Simulation summary

| Formula | Space group | System | Method | Result |
|---|---|---|---|---|
| MnCr$_{2}$F$_{8}$ | I$\bar{4}$2m, no. 121 | - | r2SCAN+U | vibrational entropy (50 K) 12 J/(mol K); vibrational entropy (100 K) 53 J/(mol K); vibrational entropy (200 K) 150 J/(mol K); vibrational entropy (298 K) 232 J/(mol K); vibrational entropy (600 K) 403 J/(mol K); vibrational entropy (1000 K) 538 J/(mol K) |
| Sc2Ga | P63/mmc | - | DFT-r2SCAN | energy above hull 0.0 meV/atom; cohesive energy 4.17 eV/atom; states at Fermi level 0.80 per eV per atom; unenhanced Sommerfeld coefficient 5.70 mJ/(mol K²); density 4.34 g/cm³ |
| Ti2Co4Al3 | P-3m1 | - | PBEsol+DMFT | electronic heat capacity coefficient γ 35.883 mJ/(mol K²) |
| NbPtGa | F$\bar{4}$3m, no. 216 | - | DFT-r2SCAN | lowest optical phonon at the zone centre (negative if imaginary) 188.6 cm⁻¹; mean linear thermal expansion coefficient at 300 K 6.218 10⁻⁶/K; mean Grüneisen parameter at 300 K 1.598; heat capacity at constant pressure at 300 K 70.92 J/(mol K); entropy at 298.15 K 95.46 J/(mol K) |
| Ba$_{2}$VS$_{3}$F$_{2}$ | Pnma, no. 62 | - | DFT-r2SCAN | isochoric heat capacity (50 K) 56.0 J/(mol K); isochoric heat capacity (100 K) 116.8 J/(mol K); isochoric heat capacity (200 K) 166.4 J/(mol K); isochoric heat capacity (298 K) 182.4 J/(mol K); isochoric heat capacity (600 K) 195.2 J/(mol K); isochoric heat capacity (1000 K) 197.6 J/(mol K) |
| ordered Hg$_{0.75}$Cd$_{0.25}$Te | Pmn2$_{1}$, no. 31 | - | r2SCAN+rVV10 | vibrational entropy (50 K) 29.8 J/(mol K); vibrational entropy (100 K) 55.4 J/(mol K); vibrational entropy (200 K) 87.0 J/(mol K); vibrational entropy (298 K) 106.4 J/(mol K); vibrational entropy (600 K) 140.8 J/(mol K); vibrational entropy (1000 K) 166.2 J/(mol K) |
| Fe5Sn7 | I4mm | - | PBEsol+DMFT | electronic heat capacity coefficient γ 145.8 mJ/(mol K²) |
| ZrMoGe | Pnma, no. 62 | - | DFT-r2SCAN | isochoric heat capacity (50 K) 13.8 J/(mol K); isochoric heat capacity (100 K) 42.0 J/(mol K); isochoric heat capacity (200 K) 63.6 J/(mol K); isochoric heat capacity (298 K) 69.3 J/(mol K); isochoric heat capacity (600 K) 73.5 J/(mol K); isochoric heat capacity (1000 K) 74.4 J/(mol K) |
| Ba$_{7}$In(BO$_{3}$)$_{6}$ | R$\bar{3}$, no. 148 | - | DFT-r2SCAN | energy above hull 9 meV/atom; cohesive energy 6.15 eV/atom; states at Fermi level 0.38 per eV per atom; unenhanced Sommerfeld coefficient 28.8 mJ/(mol K²); density 4.93 g/cm³ |
| MgGa6Sn | Amm2 | - | DFT-r2SCAN | energy above hull 148 meV/atom; cohesive energy 2.66 eV/atom; states at Fermi level 0.36 per eV per atom; unenhanced Sommerfeld coefficient 6.88 mJ/(mol K²); density 6.01 g/cm³; formation energy with spin-orbit coupling 0.089 eV/atom |
| cubic perovskite CsMgF$_{3}$ | - | - | r2SCAN, quasi-harmonic to first order, at constant pressure, with the electrons' part, if any | heat capacity at constant pressure at 300 K by r2SCAN 116.5 J/(mol K) |
| AgIn$_{5}$ | Cmmm, no. 65 | - | DFT-r2SCAN | cohesive energy 2.45 eV/atom; states at Fermi level 0.41 per eV per atom; unenhanced Sommerfeld coefficient 5.82 mJ/(mol K²); density 7.79 g/cm³ |
| ZrCoSn | F-43m | - | DFT-r2SCAN | energy above hull 38 meV/atom; cohesive energy 4.98 eV/atom; states at Fermi level 1.01 per eV per atom; unenhanced Sommerfeld coefficient 7.11 mJ/(mol K²); density 7.65 g/cm³; formation energy with spin-orbit coupling -0.426 eV/atom |
| Ba$_{2}$BeP$_{2}$ | Ibam, no. 72 | - | r2SCAN+rVV10 | isochoric heat capacity (50 K) 39.0 J/(mol K); isochoric heat capacity (100 K) 71.5 J/(mol K); isochoric heat capacity (200 K) 102.0 J/(mol K); isochoric heat capacity (298 K) 113.0 J/(mol K); isochoric heat capacity (600 K) 121.5 J/(mol K); isochoric heat capacity (1000 K) 123.5 J/(mol K) |
| La$_{2}$PdSi | Amm2, no. 38 | on the lattice of La2CuSi | PBEsol+DMFT | electronic heat capacity coefficient γ 9.496 mJ/(mol K²) |
| TiAgAl$_{6}$ | P$\bar{6}$m2, no. 187 | - | DFT-r2SCAN | energy above hull 114 meV/atom; cohesive energy 3.76 eV/atom; states at Fermi level 0.38 per eV per atom; unenhanced Sommerfeld coefficient 7.28 mJ/(mol K²); density 4.06 g/cm³ |
| TaCoRh2 | P4/mmm | - | DFT-r2SCAN | energy above hull 12 meV/atom; cohesive energy 6.35 eV/atom; states at Fermi level 0.51 per eV per atom; unenhanced Sommerfeld coefficient 4.80 mJ/(mol K²); density 13.34 g/cm³; formation energy with spin-orbit coupling -0.464 eV/atom |
| CuHo2B4O10 | P21/c | - | DFT-r2SCAN | isochoric heat capacity (50 K) 27 J/(mol K); isochoric heat capacity (100 K) 80 J/(mol K); isochoric heat capacity (200 K) 177 J/(mol K); isochoric heat capacity (298 K) 250 J/(mol K); isochoric heat capacity (600 K) 357 J/(mol K); isochoric heat capacity (1000 K) 398 J/(mol K) |
| Mg2ScNi9 | R-3m | - | PBEsol+DMFT | electronic heat capacity coefficient γ 61.91 mJ/(mol K²) |
| Ti3Fe2Ga | P4/mmm | - | DFT-r2SCAN | energy above hull 24 meV/atom; cohesive energy 4.70 eV/atom; states at Fermi level 0.42 per eV per atom; unenhanced Sommerfeld coefficient 5.88 mJ/(mol K²); density 6.34 g/cm³ |
| Na2CrHfS4 | P2/m | - | DFT-r2SCAN | energy above hull 33 meV/atom; cohesive energy 4.46 eV/atom; states at Fermi level 0.28 per eV per atom; unenhanced Sommerfeld coefficient 5.20 mJ/(mol K²); density 4.27 g/cm³; formation energy with spin-orbit coupling -1.482 eV/atom |
| SrFe2(P2O7)2 | P-1 | - | r2SCAN+U | vibrational entropy (50 K) 25 J/(mol K); vibrational entropy (100 K) 86 J/(mol K); vibrational entropy (200 K) 223 J/(mol K); vibrational entropy (298 K) 344 J/(mol K); vibrational entropy (600 K) 622 J/(mol K); vibrational entropy (1000 K) 865 J/(mol K) |
| Sr$_{2}$NiRhGa$_{4}$ | Amm2, no. 38 | - | DFT-r2SCAN | energy above hull 41 meV/atom; cohesive energy 3.70 eV/atom; states at Fermi level 0.46 per eV per atom; unenhanced Sommerfeld coefficient 8.64 mJ/(mol K²); density 6.18 g/cm³ |
| Ba$_{3}$Bi$_{2}$Te$_{2}$S$_{4}$ | R$\bar{3}$m, no. 166 | - | r2SCAN+rVV10 | isochoric heat capacity (50 K) 129 J/(mol K); isochoric heat capacity (100 K) 212 J/(mol K); isochoric heat capacity (200 K) 255 J/(mol K); isochoric heat capacity (298 K) 265 J/(mol K); isochoric heat capacity (600 K) 272 J/(mol K); isochoric heat capacity (1000 K) 274 J/(mol K) |